Calculated properties

| crystal | symmetry | theory | result |
|---|---|---|---|
| zirconium(III) iodide | Pmmn | r²SCAN+D4 | conventional cell volume 636.5 Å³; number of formula units Z 4; volume per atom 39.78 Å³ |
| Eu2Ir2GaC | Immm | DFT (r2SCAN) | volume of the conventional unit cell 247.8 Å³; number of formula units Z 2 |
| Ti3TaS2Te5Se | Pm | r²SCAN+D3(BJ) | unit-cell volume (Z = 1) 299.9 Å³ |
| barium diazenide | C2/c | hybrid DFT (HSE06) | unit cell volume (12 atoms) 222.0 Å³; volume per atom 18.50 Å³ |
| Zn4STe3 | Pmm2 | PET-MAD-S 1.6 (machine-learned potential) | unit-cell volume 208.5 Å³; number of atoms in the cell 8; volume per atom 26.06 Å³ |
| BaCu2O2 | I4/mmm | DFT (PBEsol) | conventional cell volume 133.9 Å³; number of atoms in the cell 10 |
| NaCl-type lanthanum monoantimonide | - | DFT (PBEsol) | unit cell volume (Z = 4) 268.8 Å³ |
| CaO4Br2 | Ccce | HSE06+D3 | cell volume (Z = 4) 459.7 Å³ |
| CsMoN2 | Pbcm | DFT (r2SCAN) | unit-cell volume 654.1 Å³; number of formula units Z 8 |
| manganese tetrathiomolybdate | I-4 | DFT (PBE) | unit cell volume (Z = 2) 319.9 Å³; volume per atom 26.66 Å³ |
| rutile tin(IV) oxide | - | DFT (PBEsol) | cell volume 73.21 Å³; number of atoms in the cell 6; volume per atom 12.20 Å³ |
| Ti3Al3CN5 | P3m1 | DFT-LDA | conventional cell volume 105.9 Å³; number of formula units Z 1 |